Calculated properties

[rev-vdW-DF2] In4Ta4MoSe10 [P-3m1]: V/N = 23.3 Å3/atom
[r2SCAN+rVV10 with HSE06 band edges] 2H-MoS2 [P63/mmc], S vacancy, in the growth that favours it most: defect formation energy E^f for a mid-gap Fermi level = 1.57 eV
[r2SCAN with HSE06 band edges] TiAl₃/AlGaN₂ (000-1) Schottky junction (remark: this method failed its lab check): electron Schottky barrier = 1.39 eV, hole Schottky barrier = 2.79 eV
[HSE] Cs₂TiSe₃ [Cmcm, orthorhombic], +2% (010) biaxial strain: lowest optical phonon frequency at Γ (imaginary shown as negative) = 29.67 cm⁻¹
[HSE] GaCr₂V₂S₈ [Imm2, orthorhombic]: calculated band gap = 1.12 eV
[r²SCAN] ScPdCuZn [F-43m, cubic]: bulk modulus = 123 GPa
[r²SCAN] KLiMnS2 [I-4m2]: energy offset ΔE to the next same-spin valence band = 0.68 eV
[r²SCAN] Y₄PdAl₁₂ [Im-3m, cubic]: Drude plasma frequency = 3.01 eV, vF,rms = 4.79 ×10⁵ m/s, electrical resistivity times electron MFP = 28.7 ×10⁻¹⁶ Ω m²
[HSE] HfMo₅ [P4/mmm, tetragonal]: lowest optical phonon frequency at Γ (imaginary shown as negative) = 79.60 cm⁻¹
[r²SCAN] NbMoCr₄ [F-43m, cubic]: unscreened free-carrier plasma energy ħω_p = 3.68 eV, first (lowest) plasmon energy = 10.69 eV, αs (opaque sample) = 37 %, light transmittance τv of a 10 nm layer = 9 %, average interband contribution to Im(ε) in the 800–2500 nm range = 45
[r2SCAN+rVV10] C16H8Br2O4 [C2/c]: avg. Bader charge (C) = 0.23 e, avg. Bader charge (H) = 0.13 e, avg. Bader charge (O) = -1.15 e, avg. Bader charge (Br) = -0.05 e
[HSE] ZnSn₂O₅ [Cmcm, orthorhombic], point defect Li_Zn: (1+/1-) charge transition level above the VBM = 0.92 eV, (1+/1-) charge transition level below the CBM = 1.82 eV
[r2SCAN+rVV10] AgAuGa₂Se₄ [I-4, tetragonal]: D_calc = 6.50 g cm⁻³
[optB88-vdW] Ru₅RhPt₂ [P3m1, trigonal], uniaxial strain ∥ [11-20]: +2.25%: near-Fermi-level density of states (DOS, window half-width ≈ 0.2 eV) = 1.056 states/eV per atom
[SevenNet-l3i5 (machine-learned potential)] Tl₂PdHgI₆ [C2/m, monoclinic]: V/N = 43.5 Å3/atom
[r²SCAN] ScCu₃ [R-3m, rhombohedral]: DOS at EF = 0.67 per eV per atom